Calculated properties

monoclinic Na3Ce2NpN6 [C2/m, No. 12] by r2SCAN + spin-orbit coupling => VB spin splitting 0.00 meV, valence-band spin-splitting constant 0.00 eV Å, SOC-induced conduction-band spin splitting 0.00 meV, spin-splitting parameter α of the conduction band 0.00 eV Å
C30H36Br2N2O4 [P-1] by r2SCAN + spin-orbit coupling => VB spin splitting 0.00 meV, valence-band spin-splitting constant 0.00 eV Å, SOC-induced conduction-band spin splitting 0.00 meV, spin-splitting parameter α of the conduction band 0.00 eV Å
orthorhombic CsLi2TaSe4 [Ama2, No. 40] by r2SCAN + spin-orbit coupling => VB spin splitting 0.00 meV, valence-band spin-splitting constant 0.05 eV Å, SOC-induced conduction-band spin splitting 14 meV, spin-splitting parameter α of the conduction band 0.20 eV Å
orthorhombic NaBaVO4 [Cmcm, No. 63] by r2SCAN + spin-orbit coupling => VB spin splitting 0.00 meV, valence-band spin-splitting constant 0.00 eV Å, SOC-induced conduction-band spin splitting 0.00 meV, spin-splitting parameter α of the conduction band 0.00 eV Å
monoclinic SrSc2Si3O10 [P21/m, No. 11] by r2SCAN + spin-orbit coupling => VB spin splitting 0.00 meV, valence-band spin-splitting constant 0.00 eV Å, SOC-induced conduction-band spin splitting 0.00 meV, spin-splitting parameter α of the conduction band 0.00 eV Å
monoclinic C12H14CaN2O8 [C2/m, No. 12] by r2SCAN + spin-orbit coupling => VB spin splitting 0.00 meV, valence-band spin-splitting constant 0.00 eV Å, SOC-induced conduction-band spin splitting 0.00 meV, spin-splitting parameter α of the conduction band 0.00 eV Å
orthorhombic Sr3AlP3 [Pnma, No. 62] by r2SCAN + spin-orbit coupling => VB spin splitting 0.00 meV, valence-band spin-splitting constant 0.00 eV Å, SOC-induced conduction-band spin splitting 0.00 meV, spin-splitting parameter α of the conduction band 0.00 eV Å
orthorhombic BaY2O4 [Pnma, No. 62] by r2SCAN + spin-orbit coupling => VB spin splitting 0.00 meV, valence-band spin-splitting constant 0.00 eV Å, SOC-induced conduction-band spin splitting 0.00 meV, spin-splitting parameter α of the conduction band 0.00 eV Å
orthorhombic CaGa2Te4 [Cccm, No. 66] by r2SCAN + spin-orbit coupling => VB spin splitting 0.00 meV, valence-band spin-splitting constant 0.00 eV Å, SOC-induced conduction-band spin splitting 0.00 meV, spin-splitting parameter α of the conduction band 0.00 eV Å
NaSnO(AsO4) [C2/c] by r2SCAN + spin-orbit coupling => VB spin splitting 0.00 meV, valence-band spin-splitting constant 0.00 eV Å, SOC-induced conduction-band spin splitting 0.00 meV, spin-splitting parameter α of the conduction band 0.00 eV Å
Na2Y2O(BO3)2 [P21/c] by r2SCAN + spin-orbit coupling => VB spin splitting 0.00 meV, valence-band spin-splitting constant 0.00 eV Å, SOC-induced conduction-band spin splitting 0.00 meV, spin-splitting parameter α of the conduction band 0.00 eV Å
monoclinic C2H6CsF2Ga [C2/c, No. 15] by r2SCAN + spin-orbit coupling => VB spin splitting 0.00 meV, valence-band spin-splitting constant 0.00 eV Å, SOC-induced conduction-band spin splitting 0.00 meV, spin-splitting parameter α of the conduction band 0.00 eV Å
monoclinic SrGaBrCl2 [P21/m, No. 11] by r2SCAN + spin-orbit coupling => VB spin splitting 0.00 meV, valence-band spin-splitting constant 0.00 eV Å, SOC-induced conduction-band spin splitting 0.00 meV, spin-splitting parameter α of the conduction band 0.00 eV Å
triclinic Ti2ON2 [P1, No. 1] by r2SCAN + spin-orbit coupling => VB spin splitting 5 meV, SOC-induced conduction-band spin splitting 0.00 meV
Ba4AsS2Br [P2/m] by r2SCAN + spin-orbit coupling => VB spin splitting 0.00 meV, valence-band spin-splitting constant 0.00 eV Å, SOC-induced conduction-band spin splitting 0.00 meV, spin-splitting parameter α of the conduction band 0.00 eV Å
rhombohedral Tl2BaZnF6 [R-3, No. 148] by r2SCAN + spin-orbit coupling => VB spin splitting 0.00 meV, valence-band spin-splitting constant 0.00 eV Å, SOC-induced conduction-band spin splitting 0.00 meV, spin-splitting parameter α of the conduction band 0.00 eV Å
rhombohedral TaHPo2 [R3m, No. 160] by r2SCAN + spin-orbit coupling => VB spin splitting 2 meV, SOC-induced conduction-band spin splitting 160 meV
Li2CdGeO4 [Pmn21] by r2SCAN + spin-orbit coupling => VB spin splitting 0.00 meV, SOC-induced conduction-band spin splitting 0.00 meV
triclinic C13H12Cl2N4OPb [P-1, No. 2] by r2SCAN + spin-orbit coupling => VB spin splitting 0.00 meV, valence-band spin-splitting constant 0.00 eV Å, SOC-induced conduction-band spin splitting 0.00 meV, spin-splitting parameter α of the conduction band 0.00 eV Å
monoclinic Li3ReO4 [P2/c, No. 13] by r2SCAN + spin-orbit coupling => VB spin splitting 0.00 meV, valence-band spin-splitting constant 0.00 eV Å, SOC-induced conduction-band spin splitting 0.00 meV, spin-splitting parameter α of the conduction band 0.00 eV Å
monoclinic NaClO2 [C2/c, No. 15] by r2SCAN + spin-orbit coupling => VB spin splitting 0.00 meV, valence-band spin-splitting constant 0.00 eV Å, SOC-induced conduction-band spin splitting 0.00 meV, spin-splitting parameter α of the conduction band 0.00 eV Å
LaAgTe2 [P-421m] by r2SCAN + spin-orbit coupling => VB spin splitting 5 meV, valence-band spin-splitting constant 0.14 eV Å, SOC-induced conduction-band spin splitting 0.00 meV, spin-splitting parameter α of the conduction band 0.08 eV Å
triclinic Bi3Te2Cl10 [P-1, No. 2] by r2SCAN + spin-orbit coupling => VB spin splitting 0.00 meV, valence-band spin-splitting constant 0.00 eV Å, SOC-induced conduction-band spin splitting 0.00 meV, spin-splitting parameter α of the conduction band 0.00 eV Å
triclinic C26H31N3O6 [P1, No. 1] by r2SCAN + spin-orbit coupling => VB spin splitting 0.00 meV, SOC-induced conduction-band spin splitting 0.00 meV
trigonal RbCu3O2 [P-3m1, No. 164] by r2SCAN + spin-orbit coupling => VB spin splitting 0.00 meV, valence-band spin-splitting constant 0.00 eV Å, SOC-induced conduction-band spin splitting 0.00 meV, spin-splitting parameter α of the conduction band 0.00 eV Å
cubic Na6HgF8 [Fm-3m, No. 225] by r2SCAN + spin-orbit coupling => VB spin splitting 0.00 meV, valence-band spin-splitting constant 0.00 eV Å, SOC-induced conduction-band spin splitting 0.00 meV, spin-splitting parameter α of the conduction band 0.00 eV Å
orthorhombic Tl2CuI3 [Pnnm, No. 58] by r2SCAN + spin-orbit coupling => VB spin splitting 0.00 meV, valence-band spin-splitting constant 0.00 eV Å, SOC-induced conduction-band spin splitting 0.00 meV, spin-splitting parameter α of the conduction band 0.00 eV Å